First-principles data

Compound  Space group  Method  Result
ZnCu₃Sc₂  P3̄m1, no. 164  r2SCAN meta-GGA  unit-cell volume (6 atoms) 92.18 Å³
NiPdPt₂Fe₂  Cm, no. 8  DFT-LDA  unit-cell volume (Z = 2) 153.6 Å³